When orthorhombic Ga2In3PAs4 (Imm2, #44) is calculated with PBE, the cell volume V is 531.3 Å³, the number of formula units Z is 2 and the volume per atom is 26.57 Å³.
When Y2CoNiIn4 (Amm2) is calculated with HISS, the cell volume V (Z = 2) is 324.9 Å³ and the volume per atom is 20.30 Å³.
When monoclinic CdHgSeS (Cc, #9) is calculated with r2SCAN+rVV10, the cell volume V (16 atoms) is 431.0 Å³.
When tetragonal AgCl (P42/mnm, #136) is calculated with GFN1-xTB (tight binding), the cell volume V (Z = 4) is 227.3 Å³ and the volume per atom is 28.41 Å³.
When cubic WRb3 (Fm-3m, #225) is calculated with PBE, the cell volume V is 725.4 Å³, the number of atoms in the cell is 16 and the volume per atom is 45.34 Å³.
We ran SOGGA11 on tetragonal Al5RuCu4 (P4/mmm, #123) and found that its cell volume V (10 atoms) is 138.5 Å³.
We ran WC on SnGeAs2 (I-42d) and found that its cell volume V is 398.7 Å³, its number of formula units Z is 4 and its volume per atom is 24.92 Å³.
We ran LDA on L12 Al3Hf (Pm-3m, #221) and found that its cell volume V (Z = 1) is 65.18 Å³ and its volume per atom is 16.29 Å³.
When KNa2P (Fm-3m) is calculated with LDA, the cell volume V (16 atoms) is 346.3 Å³.
When rhombohedral BN is calculated with vdW-DF-cx, the cell volume V (hexagonal axes) is 51.48 Å³ and the number of formula units Z is 3.
We ran r2SCAN on LuFe10Ge2 (Immm) and found that its cell volume V (Z = 2) is 344.2 Å³.
We ran rVV10 on triclinic C10H5ClF2As2OS (P-1, #2) and found that its cell volume V (Z = 2) is 616.7 Å³.
When rhombohedral LuNaTe2 (R-3m, #166) is calculated with r2SCAN+rVV10, the cell volume V (hexagonal axes) is 360.5 Å³, the number of formula units Z is 3 and the volume per atom is 30.04 Å³.
When cubic Ru2LiSi (Fm-3m, #225) is calculated with HISS, the cell volume V is 186.6 Å³, the number of formula units Z is 4 and the volume per atom is 11.66 Å³.
When orthorhombic MoTe2 is calculated with r2SCAN+rVV10, the cell volume V is 312.5 Å³ and the number of atoms in the cell is 12.
When stannite SnFeCu2S4 is calculated with PBEsol (remark: not the ground state), the cell volume V is 304.0 Å³, the number of formula units Z is 2 and the volume per atom is 19.00 Å³.